1. Cr$_3$Mn$_{10}$Si$_5$ (space group I4mm, No. 107): r²SCAN unit-cell volume 460.4 Å³, number of atoms in the cell 36
2. Ag$_2$ZnI$_4$ (space group I$\bar{4}$2m, No. 121): r²SCAN unit-cell volume (Z = 2) 518.6 Å³
3. MgCdZn$_2$Se$_4$ (space group P3m1, No. 156): GGA-PBE unit-cell volume 207.9 Å³, number of formula units Z 1
4. Cs$_3$NbF$_8$ (space group I$\bar{4}$2m, No. 121): r²SCAN unit-cell volume 464.2 Å³, number of atoms in the cell 24
5. CoPt (space group Pm$\bar{3}$m, No. 221): GGA-PBEsol unit-cell volume 26.14 Å³, number of atoms in the cell 2
6. Y$_2$C electride: r2SCAN+rVV10 unit-cell volume (hexagonal axes) 206.5 Å³, number of formula units Z 3
7. PaSb2 (space group P4/nmm): r2SCAN+rVV10 unit-cell volume (6 atoms) 162.2 Å³
8. Cd3ZnSe4 (space group I-42m): MS-PBEl unit-cell volume 443.7 Å³, number of formula units Z 2
9. C$_{30}$H$_{22}$N$_2$ (space group P$\bar{1}$, No. 2): r2SCAN+rVV10 unit-cell volume 494.1 Å³, number of formula units Z 1
10. Ti$_4$AsSiN$_2$ (space group P$\bar{6}$m2, No. 187): PET-OMat-S (machine-learned potential) unit-cell volume 101.8 Å³, number of formula units Z 1, volume per atom 12.72 Å³
11. Zr$_2$Ge (space group Fddd, No. 70): r²SCAN unit-cell volume 965.3 Å³, number of atoms in the cell 48
12. TaReB (space group Pmma): GGA-PBE unit-cell volume (18 atoms) 227.3 Å³, volume per atom 12.63 Å³
13. NiCuSe$_2$S$_2$ (space group P2/m, No. 10): GGA-PBE unit-cell volume (Z = 1) 106.1 Å³, volume per atom 17.68 Å³
14. LaTl$_7$ (space group Fm$\bar{3}$m, No. 225): r²SCAN unit-cell volume 942.4 Å³, number of formula units Z 4
15. ScCoH3 (space group Pm-3m): r²SCAN unit-cell volume 36.80 Å³, number of formula units Z 1, volume per atom 7.360 Å³
16. PbGe51 (space group R3): r2SCANh unit-cell volume (hexagonal axes) 3576 Å³, number of formula units Z 3
17. CsLi$_5$Te$_2$Cl$_2$ (space group C222, No. 21): GGA-PBE unit-cell volume (40 atoms) 1057 Å³, volume per atom 26.42 Å³
18. MgInF$_6$ (space group Fm$\bar{3}$m, No. 225): r²SCAN unit-cell volume 523.6 Å³, number of formula units Z 4
19. HfTiRuFe (space group P4mm, No. 99): GGA-PBEsol unit-cell volume (Z = 1) 57.90 Å³
20. Y$_3$Co$_2$ (space group Pnnm, No. 58): r²SCAN unit-cell volume (20 atoms) 464.2 Å³, volume per atom 23.21 Å³
21. MgSn (space group Pm$\bar{3}$m, No. 221): r2SCAN+SOC unit-cell volume 47.52 Å³, number of formula units Z 1
22. Yb-211 (BaYb$_2$CuO$_5$): r2SCAN+U unit-cell volume (36 atoms) 477.0 Å³
23. YCl (space group R$\bar{3}$m, No. 166): r2SCAN+rVV10 unit-cell volume (hexagonal axes) 331.6 Å³, number of atoms in the cell 12
24. ScInGa$_2$O$_6$ (space group R3, No. 146): SevenNet-0 (machine-learned potential) unit-cell volume (hexagonal axes) 338.5 Å³, number of atoms in the cell 30
25. Pr$_6$Mn$_{23}$Bi (space group Fm$\bar{3}$m, No. 225): GGA-PBE unit-cell volume (120 atoms) 2214 Å³
26. Cs3CuCl4 (space group Pmn21): r2SCAN+rVV10 unit-cell volume (Z = 2) 646.6 Å³
27. WRu$_4$ (space group I4/m, No. 87): GGA-PBEsol unit-cell volume 138.5 Å³, number of atoms in the cell 10
28. CoNiCu (space group P3m1, No. 156): r²SCAN unit-cell volume (Z = 1) 32.81 Å³, volume per atom 10.94 Å³
29. Sn$_2$GaO (space group R3m, No. 160): GGA-PBEsol unit-cell volume (hexagonal axes) 240.1 Å³, number of atoms in the cell 12, volume per atom 20.01 Å³
30. Y$_8$CTe$_4$S$_3$ (space group R$\bar{3}$m, No. 166): r²SCAN unit-cell volume (hexagonal axes, Z = 3) 1175 Å³
31. Sr$_2$Ca$_4$TeSe$_5$ (space group C2/m, No. 12): r²SCAN unit-cell volume (24 atoms) 689.3 Å³, volume per atom 28.72 Å³
32. Cd2ZnS3 (space group P3m1): GGA-PBEsol unit-cell volume 136.8 Å³, number of formula units Z 1